Calculated properties

Calculations on the Te 3d5/2 XPS peak of ordered CdTe<sub>0.25</sub>Se<sub>0.75</sub> in No. 215 with DFT-HSE06 yield a binding energy from the valence band top of 568.56 eV.
Calculations on the P 2p3/2 core level of Sr2P2S6 in P21/c with DFT-HSE06 yield a binding energy from the valence band top of 130.06 eV.
With DFT-HSE06, we obtain for the Ge 3d5/2 core level of Mg3Ge6Sb8 in P4332 a binding energy from the valence band top of 28.58 eV.
Calculations on the Se 3d5/2 XPS peak of α-Bi<sub>2</sub>O<sub>2</sub>(SeO<sub>3</sub>) with DFT-HSE06 yield a binding energy from the valence band top of 55.80 eV.
With DFT-HSE06, we obtain for the Ge 3d5/2 XPS peak of Ag<sub>2</sub>GeO<sub>3</sub> in No. 19 a binding energy from the valence band top of 29.61 eV.
Calculations on the Ba 3d5/2 XPS peak of Ba<sub>2</sub>SrWO<sub>6</sub> in No. 148 with DFT-HSE06 yield a binding energy from the valence band top of 773.41 eV.
With DFT-r2SCAN, we obtain for the Ga 2p XPS peak of Ga<sub>2</sub>GeO<sub>5</sub> in No. 58 (reference: gallium, in space group 64) a binding energy from the valence band top of 1115.49 eV, a binding energy shift of -0.91 eV, an initial state part of the shift of -3.28 eV and a screening part of the shift of 2.37 eV.
With DFT-HSE06, we obtain for the Mg 2p3/2 XPS peak of triclinic Mg<sub>2</sub>V<sub>2</sub>O<sub>7</sub> a binding energy from the valence band top of 46.70 eV.
With DFT-HSE06, we obtain for the As 3d5/2 XPS peak of ordered Ga<sub>0.875</sub>Al<sub>0.125</sub>As in No. 216 a binding energy from the valence band top of 39.99 eV.
Calculations on the O 1s XPS peak of brookite TiO<sub>2</sub> with DFT-HSE06 yield a binding energy from the valence band top of 526.35 eV.